At the r2SCAN+rVV10 level, a-Se-Si (17 at.% Si, balance Se) (remark: a learned potential made the glass; this method failed its lab check; its conductivities tend to be low) shows an AF thermal conductivity at 100 K of 0.113 W/m-K, an AF thermal conductivity at 150 K of 0.119 W/m-K, an AF thermal conductivity at 200 K of 0.123 W/m-K, an AF thermal conductivity at 250 K of 0.125 W/m-K, an AF thermal conductivity at 400 K of 0.127 W/m-K and an AF thermal conductivity at 500 K of 0.128 W/m-K.
At the r²SCAN level, NiPd2Au intermetallic [R-3m, #166] shows a dNN(Ni–Pd) of 2.57 Å and a minimum Au–Au interatomic distance of 2.78 Å.
According to r2SCAN with spin–orbit coupling, holes in Sb8Se9S3 [P-1] (remark: The undoped crystal's own electrons and holes change the coefficient by 10 μV/K or more up to 10¹⁸ per cm³ at 900 K, and the second set's often at heavier doping and lower temperature too. Those values hang on the gap, and on giving electrons and holes the same relaxation time. r2SCAN usually makes a gap too narrow. In the DFT code and without spin-orbit coupling, HSE06 gives these bands a gap of 1.48 eV) has a thermopower at 600 K for a doping level of 1e+18 cm⁻³ of 667 uV/K, a thermopower at 600 K for a doping level of 1e+19 cm⁻³ of 469 uV/K, a thermopower at 600 K for a doping level of 1e+20 cm⁻³ of 272 uV/K and a thermopower at 600 K for a doping level of 1e+21 cm⁻³ of 90 uV/K.
According to r²SCAN, Ba3Si2 [Cmmm] has a calculated band gap Eg of 0.00 eV.